Simulation summary

Crystal	Symmetry	Functional	Result
Ca3AsBr3	Pm-3m	DFT-LDA	cell volume V 195.1 Å³; number of formula units Z 1
LiGaAl2SnAs4	P3m1	r2SCAN meta-GGA	cell volume V (9 atoms) 211.5 Å³
CaPtAl	Pnma	r2SCAN meta-GGA	cell volume V (Z = 4) 238.8 Å³
Li2Hf3Te7	R3	r2SCAN meta-GGA	cell volume V (hexagonal axes, 72 atoms) 2151 Å³
ScRh2PtB	P4/mmm	rev-vdW-DF2	cell volume V 70.61 Å³; number of formula units Z 1
pyrochlore-type lanthanum zirconate	-	DFT (PBE)	cell volume V 1280 Å³; number of atoms in the cell 88; volume per atom 14.55 Å³
Hf2NbVN4	C2/m	SevenNet-l3i5 (machine-learned potential)	cell volume V 173.6 Å³; number of formula units Z 2
beta-cristobalite silica	I-42d	non-SCC DFTB (tight binding)	cell volume V (Z = 4) 168.9 Å³
iron tetrafluoride	I4/m	r²SCAN+U	cell volume V 423.6 Å³; number of atoms in the cell 30
FeSn2(CN)6	P-3	r²SCAN+rVV10	cell volume V 229.8 Å³; number of atoms in the cell 15
BYF	I222	r2SCAN meta-GGA	cell volume V 300.5 Å³; number of atoms in the cell 22
calcium orthostannate	Pccn	r2SCAN meta-GGA	cell volume V 380.0 Å³; number of atoms in the cell 28
ordered YSc0.5In0.5N2	P2/m	r2SCAN meta-GGA	cell volume V (8 atoms) 106.9 Å³
ordered In0.8Ga0.2P	Imm2	PET-OMAD-S (machine-learned potential)	cell volume V (20 atoms) 485.5 Å³; volume per atom 24.27 Å³
Pt4In	Imma	PET-OMat-S (machine-learned potential)	cell volume V 334.0 Å³; number of atoms in the cell 20; volume per atom 16.70 Å³
C4H10N4O2	P21/c	rVV10	cell volume V 319.5 Å³; number of atoms in the cell 40; volume per atom 7.989 Å³
Ti3PtGe4	Pm	DFT (PBEsol)	cell volume V 126.8 Å³; number of formula units Z 1; volume per atom 15.85 Å³
LiBa2(HF2)F4	Amm2	r²SCAN+rVV10	cell volume V 251.2 Å³; number of atoms in the cell 20; volume per atom 12.56 Å³
Ag3Sc2Au2Zn	P-4m2	SevenNet-l3i5 (machine-learned potential)	cell volume V (8 atoms) 144.8 Å³
SrNiGe	Pnma	r2SCAN meta-GGA	cell volume V (Z = 4) 270.5 Å³; volume per atom 22.54 Å³
brannerite-type ZnV2O6	C2/m	r2SCAN meta-GGA	cell volume V 200.3 Å³; number of formula units Z 2
W5Ir4Ni	P4/mmm	r2SCAN meta-GGA	cell volume V (10 atoms) 145.4 Å³; volume per atom 14.54 Å³
calcium sulfate	Cmcm	DFT (PBE)	cell volume V 318.5 Å³; number of atoms in the cell 24; volume per atom 13.27 Å³
Ag4Al3	I4mm	r2SCAN meta-GGA	cell volume V (Z = 2) 232.6 Å³
TbMnB4	Pbam	DFT (PBE)	cell volume V 231.6 Å³; number of atoms in the cell 24
TiCo5S6	P-31m	r2SCAN meta-GGA	cell volume V (12 atoms) 154.8 Å³
Ti7C	P3m1	DFT (PBEsol)	cell volume V 123.4 Å³; number of atoms in the cell 8
copper gallium oxide	P4/mmm	PBE+rVV10L	cell volume V 41.18 Å³; number of formula units Z 1
GaIn2P2As	Cm	DFT (PBEsol)	cell volume V (24 atoms) 585.8 Å³
Al3Ga2P3Se3	Pmm2	DFT-LDA	cell volume V (Z = 1) 238.9 Å³
ZnGa2SnO6	P-3m1	PBEsol+U+D3(BJ)	cell volume V (Z = 1) 114.2 Å³; volume per atom 11.42 Å³
Co3RuSb12	R-3	r2SCAN meta-GGA	cell volume V (hexagonal axes) 1140 Å³; number of formula units Z 3; volume per atom 23.75 Å³